Q: What does r²SCAN + SOC give for tetragonal GaCuSr2O3S [P4/nmm] (remark: The undoped crystal's own electrons and holes change the coefficient by 10 μV/K or more up to 10¹⁸ per cm³ at 900 K, and the second set's often at heavier doping and lower temperature too. Those values hang on the gap, and on giving electrons and holes the same relaxation time. r2SCAN usually makes a gap too narrow. HSE06 gives these bands a gap of 2.05 eV)?
A: The undoped Seebeck coefficient (a, 600 K) is -572 μV/K, the undoped Seebeck coefficient (a, 900 K) is -409 μV/K, the undoped Seebeck coefficient (c, 600 K) is -1035 μV/K and the undoped Seebeck coefficient (c, 900 K) is -692 μV/K.

Task: estimate the HSE06 + SOC result for monoclinic ordered AgGaTe1.5S0.5 [C2].
Answer: undoped Seebeck coefficient (best conducting, 900 K) -548 μV/K, undoped Seebeck coefficient (second, 900 K) -426 μV/K and undoped Seebeck coefficient (third, 900 K) -507 μV/K

Task: estimate the HSE06 + SOC result for orthorhombic MoYB4 [Pbam].
Answer: undoped Seebeck coefficient (c, 300 K) 416 μV/K, undoped Seebeck coefficient (c, 600 K) 240 μV/K and undoped Seebeck coefficient (c, 900 K) 161 μV/K

Task: estimate the r²SCAN + SOC result for monoclinic Mg2Ba2Sb3 [C2/m] (remark: The undoped crystal's own electrons and holes change the coefficient by 10 μV/K or more up to 10¹⁸ per cm³ at 600 K and up to 10¹⁹ at 900 K, and the second set's often at heavier doping and lower temperature too. Those values hang on the gap, and on giving electrons and holes the same relaxation time. r2SCAN usually makes a gap too narrow. HSE06 gives these bands a gap of 0.68 eV).
Answer: undoped Seebeck coefficient (third, 300 K) 50 μV/K and undoped Seebeck coefficient (third, 600 K) -20 μV/K